Calculations on AgCuHfHgS4 in I-4 with PET-OMAD-S (machine-learned potential) yield a min. optical phonon freq. at Γ (imag. as negative) of 36.87 cm^-1.

Calculations on PtRuSb6 in C2/m with r2SCAN+rVV10 yield a ΔEf of -0.34 eV per atom.

With r2SCAN, we obtain for AlFeHfPd in F-43m a modulus of the Fe atomic spin moment with SO coupling of 1.90 μ_B.

With r2SCAN+U, we obtain for I8NaNpSn2 in P2/m a VBM offset between the two spin channels of 0.20 eV and an opposite-spin conduction band edge above the CBM of 0.27 eV.

With r2SCAN, we obtain for Au4Ca3In7 in C2/m a Ca 3d projected DOS at the Fermi level (states/eV per Ca atom) of 0.37, an Au 5d projected DOS at the Fermi level (states/eV per Au atom) of 0.068, an In 5s projected DOS at the Fermi level (states/eV per In atom) of 0.064 and an In 5p projected DOS at the Fermi level (states/eV per In atom) of 0.37.

Calculations on Bi2O2Se in C2/c with HSE06 + spin-orbit coupling yield a Seebeck coefficient S of the undoped material at 900 K of -518 μV/K.

With PBEsol, we obtain for Au2Cs3P2Rb in Pm (+1.5% biaxial strain in the (001) plane) a min. optical phonon freq. at Γ (imag. as negative) of 26.67 cm^-1.

Calculations on Rh5GeSi2 in Pbam with r2SCAN yield an unscreened free-electron (Drude) plasma energy of 2.72 eV, a minimum unscreened plasma energy over polarizations of 2.21 eV, a lowest-energy plasmon of 20.89 eV, a solar absorptivity of the opaque material of 44 %, a visible transmittance T_vis at a film thickness of 10 nm of 20 % and an energy width ΔE of the hyperbolic window of 0.00 eV.